[PET-OMAD-S (machine-learned potential)] CaRu₂BGe₂ (P4/mmm): conventional cell volume (Z = 1) = 92.95 Å³, volume per atom = 15.49 Å³
[PET-OMat-S+D3(BJ) (machine-learned potential)] C2N2S (Pbca): conventional cell volume (40 atoms) = 682.6 Å³
[PBE+U] europium hafnium zirconium sulfide (Eu₆Hf₃Zr₂S₁₆) (I4/mmm): conventional cell volume = 1349 Å³, number of formula units Z = 2, volume per atom = 24.98 Å³
[r²SCAN] W-Pd-Au compound WPd₃Au (Cm): conventional cell volume (10 atoms) = 153.1 Å³